Computed values

With r²SCAN+rVV10, we obtain for CF₇N (R3m, rhombohedral) a cell volume (hexagonal axes, 27 atoms) of 374.2 Å³ and a volume per atom of 13.86 Å³.
With MACE-MPA-0 (machine-learned potential), we obtain for BaLa2Co (P-3m1) a cell volume (Z = 1) of 147.2 Å³.
Calculations on TaNb2N3 (Immm) with PET-MAD-S 1.6 (machine-learned potential) yield a cell volume (Z = 2) of 130.3 Å³.
With r2SCAN, we obtain for InLiSiTe₄ (I4̄, tetragonal) a cell volume of 480.1 Å³ and a number of formula units Z of 2.
With CHGNet 0.3.0 (machine-learned potential), we obtain for GaInN₄Sc₂ (R3m, rhombohedral) a cell volume (hexagonal axes) of 342.1 Å³ and a number of formula units Z of 3.
Calculations on CaZrO3 (R3c) with r2SCAN yield a cell volume (hexagonal axes, Z = 6) of 399.1 Å³.
With r2SCAN, we obtain for Bi₂Na₃S₆Tm (C2/m, monoclinic) a cell volume (24 atoms) of 557.8 Å³.
With WC, we obtain for Hf₂O₉Pb₃Zr (Pmm2, orthorhombic) a cell volume of 213.0 Å³ and a number of formula units Z of 1.
Calculations on Ni₃Pd (C2/m, monoclinic) with MACE-MPA-0 (machine-learned potential) yield a cell volume of 193.9 Å³, a number of atoms in the cell of 16 and a volume per atom of 12.12 Å³.
Calculations on KLaO₆Pt₂ (Pmn2₁, orthorhombic) with r2SCAN yield a cell volume of 253.4 Å³, a number of atoms in the cell of 20 and a volume per atom of 12.67 Å³.
With rev-vdW-DF2, we obtain for Ge₂Sc₂Te₅ (P3̄m1, trigonal) a cell volume of 256.7 Å³ and a number of atoms in the cell of 9.
With r2SCAN, we obtain for AgF₅Ru (C2/c, monoclinic) a cell volume (28 atoms) of 449.4 Å³ and a volume per atom of 16.05 Å³.
Calculations on SnSi3O8 (Cmmm) with PET-MAD-S 1.6+D3(BJ) (machine-learned potential) yield a cell volume (24 atoms) of 209.8 Å³.
Calculations on Ba₂BrF₂ (P4mm, tetragonal) with optB86b-vdW yield a cell volume of 144.7 Å³ and a number of atoms in the cell of 5.
Calculations on BeBr₃IZn (P1, triclinic) with rVV10 yield a cell volume of 183.1 Å³, a number of formula units Z of 1 and a volume per atom of 30.51 Å³.
Calculations on CrO₁₂Rb₂Te₃ (R3̄m, rhombohedral) with r2SCAN yield a cell volume (hexagonal axes, 54 atoms) of 760.9 Å³ and a volume per atom of 14.09 Å³.
Calculations on AsB₂V₂ (P6₃/mmc, hexagonal) with PBE yield a cell volume (Z = 2) of 105.3 Å³.
Calculations on LaMoO4 (C2/c) with PET-OMat-S (machine-learned potential) yield a cell volume (24 atoms) of 335.1 Å³.
With PBEsol, we obtain for B₂V₃ (P4/mbm, tetragonal) a cell volume of 96.20 Å³ and a number of atoms in the cell of 10.
With PET-OMat-S (machine-learned potential), we obtain for MgGeN₂ (magnesium germanium nitride) (P6̄m2, hexagonal) a cell volume (4 atoms) of 45.55 Å³ and a volume per atom of 11.39 Å³.
Calculations on Li2CaSiO4 (I-42m) with PBEsol yield a cell volume (16 atoms) of 163.2 Å³.
With r2SCAN, we obtain for CsNiBr₃ (caesium nickel bromide) (P6₃/mmc, hexagonal) a cell volume (10 atoms) of 311.4 Å³.
With PET-OMat-S (machine-learned potential), we obtain for CaC₂ (calcium dicarbide) (P4₂/mnm, tetragonal) a cell volume (6 atoms) of 104.2 Å³.
With r²SCAN+U, we obtain for MnO₆Ti₂ (P4₂/mnm, tetragonal) a cell volume (Z = 2) of 181.1 Å³ and a volume per atom of 10.06 Å³.
Calculations on cubic boron monoarsenide (F4̄3m, cubic) with r2SCAN yield a cell volume of 109.4 Å³ and a number of formula units Z of 4.
Calculations on NbAl (Cmmm) with rev-vdW-DF2 yield a cell volume of 67.49 Å³, a number of formula units Z of 2 and a volume per atom of 16.87 Å³.
Calculations on NbAs (niobium monoarsenide) (I4₁md, tetragonal) with SevenNet-l3i5 (machine-learned potential) yield a cell volume (8 atoms) of 142.8 Å³.
Calculations on Al₂BGaInP₅ (Cm, monoclinic) with PET-OMAD-S (machine-learned potential) yield a cell volume (Z = 2) of 382.7 Å³.
Calculations on body-centered cubic molybdenum with r2SCAN yield a cell volume of 31.27 Å³ and a number of atoms in the cell of 2.
With SevenNet-l3i5 (machine-learned potential), we obtain for As₄Cd₄Ge₃P₄Si (P1, triclinic) a cell volume of 390.2 Å³, a number of formula units Z of 1 and a volume per atom of 24.39 Å³.
With PBE, we obtain for CaHfP₄Pd₄ (C2/m, monoclinic) a cell volume of 337.9 Å³ and a number of atoms in the cell of 20.
Calculations on CoFeTaTi (F4̄3m, cubic) with r2SCAN yield a cell volume (16 atoms) of 221.2 Å³ and a volume per atom of 13.83 Å³.